Calculated properties

formula, space group, experimental value, theory, result
VB, Fm-3m, VB (Cmcm): density = 5.6 g/cm³, PBE, density 5.23 g/cm³; cohesive energy 6.25 eV/atom; states at Fermi level 0.27 per eV per atom
CaCo₂, #194, -, PBE, density 5.56 g/cm³; energy above competing phases 116 meV/atom; cohesive energy 3.87 eV/atom; states at Fermi level 1.13 per eV per atom
Ba₂MnNbO₆, #139, -, r²SCAN+U, density 6.40 g/cm³; energy above competing phases 1 meV/atom
Heusler MgNi₂In, -, -, r²SCAN, density 7.44 g/cm³; energy above competing phases 15 meV/atom; cohesive energy 3.54 eV/atom; states at Fermi level 0.57 per eV per atom
RbTaO3, R3m, -, r²SCAN, density 7.87 g/cm³; energy above competing phases 21 meV/atom; cohesive energy 6.28 eV/atom
CoFe2O2F4, P42/mnm, -, r²SCAN, density 4.67 g/cm³; energy above competing phases 38 meV/atom; cohesive energy 4.70 eV/atom
Ti₂Cu₅In, #123, -, r²SCAN, density 7.99 g/cm³; cohesive energy 4.02 eV/atom; states at Fermi level 0.43 per eV per atom
AlCr₃O₆, #3, -, r²SCAN+U, density 4.92 g/cm³; energy above competing phases 13 meV/atom